{"compound": "WMoS2Se2", "space_group": "Cm", "system": "2D slab, 3 layers", "method": "MACE-MPA-0+D3(BJ) (machine-learned potential)", "cleavage energy Ecl [J/m²]": 0.5}
{"compound": "Sr2MnOF5", "space_group": "C2/m", "method": "r2SCAN+U", "average volume per atom [Å^3/atom]": 13}
{"compound": "(111) fcc Co surface", "system": "22.0 Å film", "method": "LDA (VWN)", "remark": "doubtful: it includes the strain energy of another functional's geometry", "γ_surf [J/m²]": 2.7, "experiment": "Co (Fm-3m): mean surface energy = 2.282 J/m² (high temperature, near melting point)"}
{"compound": "sudburyite (PdSb)", "space_group": "P63/mmc", "method": "r2SCAN", "resistivity ρ at 300 K [μΩ-cm]": 15}